DFT results

Sc2Ni3Ga5 (Cmc2_1) | PBEsol+DMFT at 600 K with a fixed double counting, paramagnetic | DMFT spectral gap in the paramagnetic state: 0.0 eV | m*/m_band (DMFT): 1.09 | DMFT Sommerfeld coefficient Cel/T per formula unit: 10.5 mJ/(mol K²) | largest instantaneous local magnetic moment along one axis from DMFT: 0.99 μ_B | largest PM-state long-lived site magnetic moment along one axis calculated with DMFT: 0.05 μ_B
RbGaP4O12 (C2/m) | r2SCAN shifted to the HSE06 gap | lowest photon energy with direct absorption coefficient α_dir ≥ 1 μm⁻¹: 7.64 eV | calculated offset of the absorption onset above the band gap: 0.77 eV | lowest photon energy with direct absorption coefficient α_dir ≥ 10 μm⁻¹: 8.78 eV | α_dir(589 nm): 0.00 per μm | theoretical maximum power conversion efficiency of a 0.5 μm thick solar cell from direct absorption: 0.0 %
LaRu2As2 (P4/nmm), ruthenium-99 Mössbauer spectra | r²SCAN | average isomer shift relative to Ru metal: -0.45 mm/s
W2Cr3Ge (R-3m) | r²SCAN | total ms (with SOC): 0.08 μB per formula unit
ordered Ba0.2Sr0.8 (R-3m) | PBEsol | atomic volume: 52.5 Å³/atom
BaAg2GeS4 (I-42m), (101) surface plane | r²SCAN | surface energy per unit area: 0.47 J/m2
Ca3HfPd4 (P4/mmm) | r²SCAN | bare conduction-electron plasma energy Ep: 4.12 eV | minimum Drude plasma frequency over polarization directions: 2.99 eV | first (lowest) plasmon energy: 10.72 eV | quasi-static Q_LSPR (−ε1/ε2) at 633 nm: 1.2 | absorptance averaged over the solar spectrum in the opaque limit: 33 % | T_vis of a 10 nm film: 48 %
TaW2Mo (Immm) | r²SCAN | CIE L*: 79 | CIE 1976 a* coordinate: 1 | b*: 2 | CIELAB chroma C*: 3
ordered GaP0.2As0.8 (R3m) | PET-OMAD-S+D3(BJ) (machine-learned potential) | wavenumber of the lowest-lying optical phonon at the Brillouin zone centre (negative if imaginary): 40.88 1/cm | isotropic average of the lattice thermal conductivity tensor at room temperature: 26.83 W m-1 K-1 | in-plane (⊥ c) lattice thermal conductivity at room temperature: 29.09 W m-1 K-1 | isotropic average of the lattice thermal conductivity tensor at room temperature in the absence of isotopic disorder: 27.25 W m-1 K-1; vs measured: GaP0.2As0.8 (alloy, F-43m): thermal conductivity = 0.2 W/(cm K) (polycrystal, 273 K, Te-, Se- or Si-doped, n = 2-4e18 cm-3)
Mg2SiO4 (Cmc21), N on O's site, site 4a at 0 0.01 0.25 | r2SCAN with HSE06 band edges (remark: further charges may be stable) | acceptor ionization energy (-1/0): 2.54 eV | trap depth Ec − Et (-1/0): 4.21 eV
hexagonal SrMnO3 (P6_3/mmc) | HSE06 | largest magnitude of the magnetisation integrated over one Mn-centred atomic sphere: 2.55 μ_B; vs measured: SrMnO3 (cubic, Pm-3m): ordered moment = 2.6 μB (for Mn, 77 K)
Li3BS3 (Pnma), Cl on S's site, site 8d at 0.08 0.59 0.24 | r2SCAN with HSE06 band edges | unpaired electron count at charge +1: 0.00 | unpaired electron count at charge 0: 1 | unpaired electron count at charge -1: 0.00
Sr2InO3F (P4/nmm) | r²SCAN | m* of holes parallel to the (001) plane: 0.58 m_e
LiTiTe2 (P-3m1) | r²SCAN | B/G: 1.51 | longitudinal speed of sound: 3.73 km s⁻¹ | vt: 2.21 km s⁻¹ | average sound speed v_avg: 2.45 km s⁻¹ | Debye characteristic temperature: 253 K | minimum phonon thermal conductivity: 0.55 W m-1 K-1
Ru3NiGe4 (Pm) | MACE-MPA-0 (machine-learned potential) | shear modulus (VRH average): 75.78 GPa | VRH-averaged elastic modulus E: 194.6 GPa | Hill-averaged Poisson ratio: 0.284 | longitudinal sound velocity vl (polycrystalline): 5.233 km s⁻¹ | transverse sound velocity vt of the polycrystalline aggregate: 2.875 km s⁻¹ | elastic Debye temperature θD: 388.9 K
YAl7N8 (Cm), positive charge carriers (holes) | HSE06+SOC (remark: The holes are so heavy that they may hop rather than move in bands, which the calculation assumes) | (S²σ/τ)_max at room temperature: 9.8 ×10¹⁰ W/(m K² s) | (S²σ/τ)_max at T = 600 K: 11 ×10¹⁰ W/(m K² s) | (S²σ/τ)_max at T = 900 K: 12 ×10¹⁰ W/(m K² s)
Ba2La2O5 (P4/mmm) | PBEsol | wavenumber of the lowest-lying optical phonon at the Brillouin zone centre (negative if imaginary): -122.3 1/cm | average high-frequency dielectric constant: 4.516 | long-wavelength index of refraction (isotropic average): 2.125
Cs3PdAu2Br9 (P-3m1) | r2SCAN+rVV10 | plasma frequency: 3.19 eV | vF,rms: 7.43 ×10⁵ m/s | electrical resistivity times electron MFP: 37.2 ×10⁻¹⁶ Ω m² | smallest principal plasma frequency: 3.15 eV | Drude plasma energy (maximum over directions): 3.26 eV | electrical resistivity times electron mean free path (ρ·λ) for transport along the best axis: 35.9 ×10⁻¹⁶ Ω m²
(C10H10N2)(C4O4) (P-1) | r2SCAN+SOC | energy separation of the spin-split valence bands: 0.00 meV | valence-band spin-splitting constant: 0.00 eV Å | conduction band spin-splitting energy: 0.00 meV | conduction-band spin-splitting coefficient α: 0.00 eV Å
Y3NbO7 (P-1) | r²SCAN | electron–LO-phonon coupling constant αe: 4.56 | polaron binding energy for electrons: 343 meV | mean energy of the longitudinal polar phonons: 70 meV
Y4ScIn3(AsO4)8 (I-42m) | B3LYP | E_f: -2.11 eV per atom
ordered Hf0.25Ti0.75Si0.5Ge0.5 (Pm) | r²SCAN | a: 5.105 angstrom | lattice parameter b: 3.716 angstrom | cell length c: 6.717 angstrom | calculated density: 6.823 g/cm^3 | average nearest-neighbour interatomic distance: 2.547 angstrom | β (conventional cell): 90.55 degrees
Ca8Mg2Ga (C2/m) | r²SCAN | shortest Ca–Ga bond length: 3.08 angstrom | shortest Ca–Mg bond length: 3.33 angstrom
CaGa2S4 (Cccm), at 600 K | r²SCAN | phonon thermal conductivity along the a axis: 2.7 W m-1 K-1 | κL along b: 1.0 W m-1 K-1 | c-axis phonon thermal conductivity kph: 1.0 W m-1 K-1